ZnAl2O4 in #63 | DFT-r2SCAN | unit cell volume 241.9 Å³ | number of formula units Z 4
Pt6Zn2N in #225 | rev-vdW-DF2 | unit cell volume (Z = 4) 523.8 Å³
HfGeTe4 in Cmc21 | DFT-PBE | unit cell volume 768.7 Å³ | number of formula units Z 4
CaPb31Se32 in #221 | r²SCAN+rVV10 | unit cell volume (64 atoms) 1853 Å³ | volume per atom 28.95 Å³
GeTiO4 in #65 | SevenNet-0 (machine-learned potential) | unit cell volume (12 atoms) 123.0 Å³ | volume per atom 10.25 Å³
MgHg5Se4Te2 in P3m1 | PBEsol+D3 | unit cell volume 360.8 Å³ | number of formula units Z 1 | volume per atom 30.07 Å³
InGa3SbAs3 in #156 | DFT-r2SCAN | unit cell volume (8 atoms) 205.8 Å³ | volume per atom 25.73 Å³
Ni3AsSe in Pmc21 | DFT-r2SCAN | unit cell volume (10 atoms) 147.6 Å³
Nb5VMoMn in #38 | DFT-r2SCAN | unit cell volume 258.6 Å³ | number of atoms in the cell 16
Ba3CaPd2O6 in #5 | DFT-PBEsol | unit cell volume 384.8 Å³ | number of atoms in the cell 24
LiSr2NI2 in #164 | r²SCAN+rVV10 | unit cell volume (6 atoms) 157.7 Å³ | volume per atom 26.29 Å³
Sc3Zn3O in #227 | DFT-r2SCAN | unit cell volume 1709 Å³ | number of atoms in the cell 112